First-principles data

According to PET-OMat-S (machine-learned potential), Sb2GaP2As (Cm, monoclinic) has a lowest q = 0 optical phonon frequency ν_opt (minus sign if imaginary) of 33.31 cm^-1.

According to PBE+D3(BJ), CdI2-type HfSe2 (+1.2% shear strain between [11-20] and [0001]) has a lowest q = 0 optical phonon frequency ν_opt (minus sign if imaginary) of 98.49 cm^-1.

According to DFT-PBEsol, Al2BP3 (P3m1, trigonal) (-0.8% biaxial strain in the (0001) plane) has a lowest q = 0 optical phonon frequency ν_opt (minus sign if imaginary) of 87.37 cm^-1, an average κL at 300 K of 33.31 W/m·K, a lattice thermal conductivity perpendicular to the c axis at 300 K of 33.80 W/m·K, a c-axis lattice thermal conductivity at 300 K of 32.32 W/m·K and a mean κ_lat of the monoisotopic crystal at T = 300 K of 33.47 W/m·K.

According to DFT (LDA), Zn2MgSe3 (P3m1, trigonal) has a lowest q = 0 optical phonon frequency ν_opt (minus sign if imaginary) of 47.24 cm^-1 and an average high-frequency dielectric constant of 6.504.